Computed values

According to MACE-MPA-0 (machine-learned potential), orthorhombic RuPd2Co3Si3 in Amm2 has a unit cell volume (Z = 2) of 222.2 Å³ and a volume per atom of 12.35 Å³.

At the DFT (r2SCAN) level, monoclinic SbBSeS3 in P21/c shows a unit cell volume (24 atoms) of 614.2 Å³ and a volume per atom of 25.59 Å³.

At the GAM level, tetragonal YAu3Ge in P4mm shows a unit cell volume (Z = 1) of 108.2 Å³.

According to DFT (PBEsol), tetragonal CaYSn2 in P4/mmm has a unit cell volume (Z = 1) of 105.0 Å³.

At the r2SCAN+rVV10 level, monoclinic Sr6Au2NS in P21/c shows a unit cell volume (Z = 2) of 599.2 Å³ and a volume per atom of 29.96 Å³.

According to DFT (r2SCAN), L12 TiPd3 has a unit cell volume of 58.98 Å³ and a number of atoms in the cell of 4.

At the DFT (LDA) level, trigonal Ti2SSe2Te in P3m1 shows a unit cell volume of 123.6 Å³, a number of atoms in the cell of 6 and a volume per atom of 20.60 Å³.

According to DFT (PBEsol), rhombohedral BaSrIn2I6 in R3 has a unit cell volume (hexagonal axes) of 1409 Å³ and a number of formula units Z of 3.

At the r2SCAN+rVV10 level, triclinic Mg2MoSe3 in P-1 shows a unit cell volume of 752.8 Å³, a number of atoms in the cell of 36 and a volume per atom of 20.91 Å³.

According to hybrid DFT (HSE06), Sr7BeMn16F48 in Cm has a unit cell volume (144 atoms) of 2216 Å³.

According to DFT (r2SCAN), tetragonal Ni2Pt in I4/mmm has a unit cell volume (6 atoms) of 73.80 Å³.

At the PBE+U level, orthorhombic NaV2F7 in Cmmm shows a unit cell volume (Z = 2) of 259.4 Å³.

According to DFT (PBEsol), monoclinic IrPt3Al4 in Pm has a unit cell volume of 119.7 Å³ and a number of atoms in the cell of 8.

According to DFT (r2SCAN), ScAlTiO5 in Cc has a unit cell volume of 330.6 Å³ and a number of atoms in the cell of 32.

At the Stillinger-Weber (force field) level, trigonal Cd4S3Te in P3m1 shows a unit cell volume of 215.0 Å³ and a number of atoms in the cell of 8.

According to SevenNet-l3i5 (machine-learned potential), Sr2PbTiO6 in I4/m has a unit cell volume (20 atoms) of 274.3 Å³.

At the DFT (r2SCAN) level, trigonal PbTiMoO6 in P312 shows a unit cell volume of 122.7 Å³ and a number of formula units Z of 1.

At the DFT (r2SCAN) level, Sc2CuIn8 in P4/mmm shows a unit cell volume of 244.8 Å³ and a number of formula units Z of 1.

At the DFT (PBEsol) level, ZrNb4N5 in Immm shows a unit cell volume (Z = 2) of 215.2 Å³.

At the DFT (r2SCAN) level, tetragonal Rb2Cu2SeTe in P4mm shows a unit cell volume of 162.9 Å³ and a number of atoms in the cell of 6.

At the r2SCAN+rVV10 level, trigonal GeSi3C3Sn in P3m1 shows a unit cell volume (Z = 1) of 111.8 Å³.

At the DFT (r2SCAN) level, orthorhombic Li4Sc2O5 in Cmmm shows a unit cell volume (22 atoms) of 224.8 Å³ and a volume per atom of 10.22 Å³.

At the r2SCAN+rVV10 level, orthorhombic CaRhAs2 in Pnma shows a unit cell volume of 318.6 Å³ and a number of formula units Z of 4.

According to DFT (r2SCAN), monoclinic PmCl2F in C2/c has a unit cell volume (Z = 4) of 355.5 Å³ and a volume per atom of 22.22 Å³.